{"formula": "BeSe (beryllium selenide)", "sg": "P42/mnm", "xc": "r2SCAN", "heat of formation [eV atom⁻¹]": -0.9}
{"formula": "PbHOBr", "sg": "P63mc", "xc": "r2SCAN", "heat of formation [eV atom⁻¹]": -1.2}
{"formula": "HfSiCSn", "sg": "R3m", "xc": "HSE06", "heat of formation [eV atom⁻¹]": 0.6}
{"formula": "Li2Cd3(SeO3)4", "sg": "P-1", "xc": "r2SCAN", "heat of formation [eV atom⁻¹]": -1.3}